First-principles data

BaSrSiO4 [Pnma, orthorhombic] was studied in r2SCAN, where its net moment equals 0.00 μB/formula unit.
Within r2SCAN, MnNi15Zn4 [P4/mmm, tetragonal] is found to have a magnetic moment of 10.61 μB/formula unit.
Ta3NbCo2 [Imma, orthorhombic] was studied in r2SCAN (remark: the magnetic order is undecided), where its total magnetic moment per formula unit equals 0.00 μB.
UPt2Ge2 [P4/nmm, tetragonal] was studied in LDA (remark: other calculations of this phase find no net moment), where its magnetic moment equals 2.05 μB/formula unit.
Within r²SCAN+rVV10, Cd8Te7Se [F-43m, cubic] is found to have a total magnetic moment of 0.00 μB per formula unit.
Within r²SCAN+rVV10, Y7BCl12 [R-3, rhombohedral] is found to have a net moment of 1.95 μB/formula unit.
Within r²SCAN+U, Li4Mg2Mn2Sc3AlO12 [C2, monoclinic] is found to have a magnetic moment of 0.00 μB/formula unit.
Within r2SCAN, Cs2CuCoS2Cl [I-4m2, tetragonal] is found to have a magnetic moment per formula unit of 0.00 μB.
Within r2SCAN, Fe2Be13B4 [R-3m, rhombohedral] is found to have a M_tot per f.u. of 0.00 μB.
Within PBE, ReGa2Sn [P42/mnm, tetragonal] is found to have a total spin moment per formula unit of 0.00 μB.
Within r2SCAN, Na2HgSiS4 [I-4, tetragonal] is found to have a magnetic moment per formula unit of 0.00 μB.
Within HSE06, VPd5Cu4 [P4/mmm, tetragonal] (remark: another spin order may be lower) is found to have a magnetic moment of 2.73 μB/formula unit.
Ta2Ni3Ga [P63/mmc, hexagonal] was studied in r²SCAN+rVV10, where its total magnetic moment per formula unit equals 2.43 μB.
FePt2 [I4/mmm, tetragonal] was studied in MS-B86bl, where its total magnetic moment per formula unit equals 3.72 μB.
LiLa2NiO6 [R-3] was studied in r2SCAN, where its total magnetic moment per formula unit equals 1.0 μB.
Within HSEsol, orthorhombic CrVO4 [Cmcm] (remark: other calculations of this phase find no net moment) is found to have a net magnetic moment of 3.0 μB/formula unit.